Calculated properties

We ran DFT (r2SCAN) on tetragonal Mn6NiPdN2 [P4/mmm] and found that its E above hull is 27 meV atom⁻¹, its cohesive energy (E_coh) is 4.22 eV per atom, its electronic density of states at the Fermi level N(E_F) is 0.45 per eV per atom, its Sommerfeld parameter γ from the bare DOS at E_F is 10.6 mJ/(mol K²) and its theoretical density is 7.15 g/cc. We ran PBEsol+DMFT on cubic CaTiSe3 [Pm-3m] and found that its Sommerfeld coefficient γ is 4.430 mJ/(mol K²). When orthorhombic Ti4GeSi7 [I212121] is calculated with PBEsol+DMFT at 600 K with a fixed double counting, the magnetic-ion contribution to the states at the poorer edge of the DMFT gap (0 if there is no gap or a wide band sets it) is 0.00 % and the electronic heat capacity coefficient by DMFT is 13.0 mJ/(mol K²). When tetragonal Mg5Ni4Cu [P4/mmm] is calculated with DFT (r2SCAN), the E above hull is 60 meV atom⁻¹, the cohesive energy (E_coh) is 3.19 eV per atom, the electronic density of states at the Fermi level N(E_F) is 0.36 per eV per atom, the Sommerfeld parameter γ from the bare DOS at E_F is 8.6 mJ/(mol K²) and the theoretical density is 4.98 g/cc. When orthorhombic Y2MgZn2 [Cmmm] is calculated with DFT (r2SCAN), the E above hull is 30 meV atom⁻¹, the cohesive energy (E_coh) is 2.89 eV per atom, the electronic density of states at the Fermi level N(E_F) is 0.91 per eV per atom, the Sommerfeld parameter γ from the bare DOS at E_F is 10.70 mJ/(mol K²) and the theoretical density is 4.76 g/cc. We ran r2SCAN+rVV10 on orthorhombic La3AgN [Cmcm] and found that its E above hull is 34 meV atom⁻¹, its cohesive energy (E_coh) is 4.87 eV per atom, its electronic density of states at the Fermi level N(E_F) is 0.88 per eV per atom, its Sommerfeld parameter γ from the bare DOS at E_F is 10.40 mJ/(mol K²) and its theoretical density is 6.93 g/cc. We ran DFT (r2SCAN) on tetragonal Zr5Fe4Pd [P4/mmm] and found that its E above hull is 103 meV atom⁻¹, its cohesive energy (E_coh) is 5.28 eV per atom, its electronic density of states at the Fermi level N(E_F) is 0.78 per eV per atom, its Sommerfeld parameter γ from the bare DOS at E_F is 18.3 mJ/(mol K²) and its theoretical density is 7.65 g/cc. When hexagonal Li2O2 [P-62m] is calculated with DFT (r2SCAN), the isochoric molar heat capacity at 50 K is 3.6 J/(mol K), the isochoric molar heat capacity at 100 K is 20.4 J/(mol K), the isochoric molar heat capacity at 200 K is 55.2 J/(mol K), the isochoric molar heat capacity at 298 K is 73.2 J/(mol K), the isochoric molar heat capacity at 600 K is 91.6 J/(mol K) and the isochoric molar heat capacity at 1000 K is 96.4 J/(mol K). In the lab, Li2O2 (P63/mmc) shows a heat capacity of 70.6 J/(mol K) (298 K). When quadruple perovskite SrCu3Ru4O12 is calculated with DFT (r2SCAN), the phonon contribution to the entropy (T = 50 K) is 12 J/(mol K), the phonon contribution to the entropy (T = 100 K) is 70 J/(mol K), the phonon contribution to the entropy (T = 200 K) is 222 J/(mol K), the phonon contribution to the entropy (T = 298 K) is 362 J/(mol K), the phonon contribution to the entropy (T = 600 K) is 664 J/(mol K) and the phonon contribution to the entropy (T = 1000 K) is 908 J/(mol K). We ran DFT (r2SCAN) on rhombohedral Ag7ZnF12 [R-3] and found that its E above hull is 94 meV atom⁻¹, its cohesive energy (E_coh) is 2.97 eV per atom, its electronic density of states at the Fermi level N(E_F) is 0.29 per eV per atom, its Sommerfeld parameter γ from the bare DOS at E_F is 13.6 mJ/(mol K²) and its theoretical density is 4.28 g/cc. We ran DFT (r2SCAN) on monoclinic Ba3Zn3Al [C2/m] and found that its E above hull is 42 meV atom⁻¹, its cohesive energy (E_coh) is 2.21 eV per atom, its electronic density of states at the Fermi level N(E_F) is 0.74 per eV per atom, its Sommerfeld parameter γ from the bare DOS at E_F is 12.25 mJ/(mol K²) and its theoretical density is 4.68 g/cc. We ran PBEsol+DMFT on monoclinic HfV2Se6 [C2/m] and found that its Sommerfeld coefficient γ is 35.289 mJ/(mol K²). We ran DFT (r2SCAN) on tetragonal La5CuGa4 [P4/mmm] and found that its E above hull is 79 meV atom⁻¹, its cohesive energy (E_coh) is 4.00 eV per atom, its electronic density of states at the Fermi level N(E_F) is 0.77 per eV per atom, its Sommerfeld parameter γ from the bare DOS at E_F is 18.2 mJ/(mol K²) and its theoretical density is 6.54 g/cc. When tetragonal Co2HfSi2 [I4/mmm] (-0.75% equibiaxial strain in (100)) is calculated with PBEsol+DMFT, the Sommerfeld coefficient γ is 7.865 mJ/(mol K²). When tetragonal Pd7Ge2Sb [I4/mmm] is calculated with DFT (r2SCAN), the E above hull is 35 meV atom⁻¹, the cohesive energy (E_coh) is 4.35 eV per atom, the electronic density of states at the Fermi level N(E_F) is 0.37 per eV per atom, the Sommerfeld parameter γ from the bare DOS at E_F is 8.6 mJ/(mol K²), the theoretical density is 10.31 g/cc and the formation energy with SOC is -0.444 eV per atom. When orthorhombic CuAuS [Cmcm] is calculated with DFT (r2SCAN), the isochoric molar heat capacity at 50 K is 31.2 J/(mol K), the isochoric molar heat capacity at 100 K is 47.4 J/(mol K), the isochoric molar heat capacity at 200 K is 63.0 J/(mol K), the isochoric molar heat capacity at 298 K is 68.7 J/(mol K), the isochoric molar heat capacity at 600 K is 73.2 J/(mol K) and the isochoric molar heat capacity at 1000 K is 74.1 J/(mol K).